First-principles data

Within r2SCAN, GaCr2C (space group P63/mmc) is found to have an average Bader charge of Cr of 1.03 e, an average Bader charge of Ga of -0.47 e and an average Bader charge of C of -1.59 e.
Within r2SCAN+rVV10, HgCu2I4 (space group P-42m) is found to have an average Bader charge of Cu of 0.38 e, an average Bader charge of Hg of 0.41 e and an average Bader charge of I of -0.29 e.
Within r2SCAN, In2TiHf5 (space group I4/mmm) is found to have an average Bader charge of Hf of 0.18 e, an average Bader charge of Ti of 0.75 e and an average Bader charge of In of -0.83 e.
Within r2SCAN, Au2IrRuLa6 (space group P21/c) is found to have an average Bader charge of La of 1.24 e, an average Bader charge of Ru of -1.84 e, an average Bader charge of Ir of -1.99 e and an average Bader charge of Au of -1.79 e.
Within r2SCAN, Y4SiAsS2 (space group P2/m) is found to have an average Bader charge of Y of 1.78 e, an average Bader charge of Si of -2.10 e, an average Bader charge of As of -1.90 e and an average Bader charge of S of -1.56 e.
ScTlGeSe3 (space group P21/m) was studied in r2SCAN+rVV10, where its average Bader charge of Tl equals 0.60 e, its average Bader charge of Sc equals 1.79 e, its average Bader charge of Ge equals 0.59 e and its average Bader charge of Se equals -0.99 e.
Within r2SCAN, PbNa2KF8 (space group P2/m) is found to have an average Bader charge of K of 0.92 e, an average Bader charge of Na of 0.91 e, an average Bader charge of Pb of 2.51 e and an average Bader charge of F of -0.66 e.
Mo10Rb3O30 (space group C2/m) was studied in r2SCAN+U, where its average Bader charge of Rb equals 0.92 e, its average Bader charge of Mo equals 2.79 e and its average Bader charge of O equals -1.02 e.